r2SCAN predicts that Rb$_2$AsO$_3$F [Pnma] has an average Bader volume per Rb atom of 26.7 Å3, an average Bader volume per As atom of 8.5 Å3, an average Bader volume per O atom of 19.5 Å3 and an average Bader volume per F atom of 17.5 Å3.
r2SCAN+rVV10 predicts that ZnMn$_3$Te$_4$ [P4/nmm] has a V/N of 28.4 Å³/atom.
r2SCAN+rVV10 predicts that the 189Os Mössbauer spectrum of PbOsF$_7$ [P$\bar{1}$] has an Os isomer shift relative to a ¹⁸⁹Ir source of 0.22 mm/s.
r2SCAN gives SmCo₃B₂ [P6/mmm, #191] a Sm 5d PDOS at E$_F$ (states/eV/Sm atom) of 0.22, a Co 3d PDOS at E$_F$ (states/eV/Co atom) of 0.40 and a B 2p PDOS at E$_F$ (states/eV/B atom) of 0.21.
r2SCAN+rVV10 gives the (210) surface plane of NaTl$_3$Se$_4$ [P4/mcc] (remark: perhaps lowered by a distortion) a γ$_{surf}$ of 0.40 J/m^2.
HSE06 + SOC predicts that electrons in ScTaIr2Sb2 [Pmn21] has a Seebeck coefficient (1e+18 cm⁻³ doping, 600 K) of -534 μV/K, a Seebeck coefficient (1e+19 cm⁻³ doping, 600 K) of -338 μV/K, a Seebeck coefficient (1e+20 cm⁻³ doping, 600 K) of -165 μV/K and a Seebeck coefficient (1e+21 cm⁻³ doping, 600 K) of -58 μV/K.
r2SCAN+rVV10 shifted to the HSE06 gap predicts that Ag$_2$ZnP$_2$S$_6$ [C2/c] has a refractive index at 589 nm nearly normal to the ab plane of 2.42, a refractive index at 589 nm in a direction 3° from the a axis of 2.78 and a n$_b$(589 nm) of 2.81.
HSE06 gives InTe [Fm-3m] (+4.5% shear strain between [001] and [110]) a lowest ω$_{opt}$(Γ) (< 0 if imaginary) of 75.15 1/cm.
r2SCAN+rVV10 predicts that Gd$_6$NiTe$_2$ [P$\bar{6}$2m] has a V/N of 27.0 Å³/atom.
a learned potential gives amorphous Si$_{0.95}$Sr$_{0.05}$O$_x$N$_y$ (N/(N+O) = 0.13) a mass density (ρ) of 2.469 g cm⁻³, a number density (ρ$_N$) of 70.313 atoms/nm³ and an average cation CN of 4.130.
r2SCAN+U+rVV10 gives Cs$_4$NaMn$_3$Br$_{12}$ [Im$\bar{3}$m] a theoretical bandgap energy of 0.00 eV.
EAM (force field) predicts that MgZrCo$_4$ [F$\bar{4}$3m] has a lowest ω$_{opt}$(Γ) (< 0 if imaginary) of 102.2 1/cm.